According to r2SCAN+rVV10, HgPbAg2Br6 (R3) has an E_above_hull of 41 meV/atom, an E_coh of 2.52 eV/atom, a mass per unit volume of 6.23 g/cm³ and a formation energy with SOC of -0.579 eV/atom. At the r2SCAN+rVV10 level, Rb2Sc2NpS6 (C2/m) shows an E_above_hull of 0.0 meV/atom, an E_coh of 5.03 eV/atom, a mass per unit volume of 3.86 g/cm³ and a formation energy with SOC of -1.991 eV/atom. According to r2SCAN+rVV10, TlAgSr2Br6 (R3) has an E_above_hull of 81 meV/atom, an E_coh of 3.49 eV/atom, a mass per unit volume of 4.60 g/cm³ and a formation energy with SOC of -1.644 eV/atom. According to r2SCAN+U, InCu2KF8 (I422) has an E_above_hull of 32 meV/atom and a mass per unit volume of 4.63 g/cm³. At the r2SCAN+rVV10 level, KTeI3 (P1) shows an E_above_hull of 73 meV/atom, an E_coh of 2.26 eV/atom, a mass per unit volume of 4.20 g/cm³ and a formation energy with SOC of -0.689 eV/atom. At the r2SCAN+rVV10 level, Ba3SbAs (P2_1/c) shows an E_above_hull of 28 meV/atom, an E_coh of 3.80 eV/atom, a mass per unit volume of 4.96 g/cm³ and a formation energy with SOC of -1.300 eV/atom. At the r2SCAN+rVV10 level, La2SeS2 (Cmc21) shows an E_above_hull of 84 meV/atom, an E_coh of 5.87 eV/atom and a mass per unit volume of 5.41 g/cm³. According to r2SCAN+rVV10, UY3K3S8 (R-3m) has an E_above_hull of 17 meV/atom, an E_coh of 5.20 eV/atom and a mass per unit volume of 3.56 g/cm³. At the r2SCAN+rVV10 level, lanthanum diselenide (P4bm) shows an E_above_hull of 0.0 meV/atom, an E_coh of 5.25 eV/atom and a mass per unit volume of 6.34 g/cm³. At the r2SCAN+rVV10 level, C16H18N2O3S (P-1) shows an E_above_hull of 193 meV/atom, an E_coh of 4.85 eV/atom and a mass per unit volume of 1.45 g/cm³. According to r2SCAN+U, Co2PbCs3F9 (P-3m1) has an E_above_hull of 10 meV/atom, a mass per unit volume of 5.77 g/cm³ and a formation energy with SOC of -2.645 eV/atom. According to r2SCAN+rVV10, YGdI6 (C2) has an E_above_hull of 3 meV/atom, an E_coh of 3.77 eV/atom, a mass per unit volume of 4.87 g/cm³ and a formation energy with SOC of -1.588 eV/atom. According to r²SCAN, monoclinic CuNb2O6 (P21/c) has an E_above_hull of 2 meV/atom, an E_coh of 6.17 eV/atom and a mass per unit volume of 5.58 g/cm³. In experiments on CuNb2O6 (phase not stated), the density is 5.6 g/cm³. At the r²SCAN level, Mg2K3SbO6 (C2/m) shows an E_above_hull of 17 meV/atom, an E_coh of 4.26 eV/atom, a mass per unit volume of 4.08 g/cm³ and a formation energy with SOC of -2.132 eV/atom. At the r²SCAN level, KCu2Sc3Se6 (C2/m) shows an E_above_hull of 13 meV/atom, an E_coh of 4.47 eV/atom and a mass per unit volume of 4.49 g/cm³. At the r2SCAN+rVV10 level, Cs4As2O5 (Cm) shows an E_above_hull of 46 meV/atom, an E_coh of 3.87 eV/atom and a mass per unit volume of 4.71 g/cm³.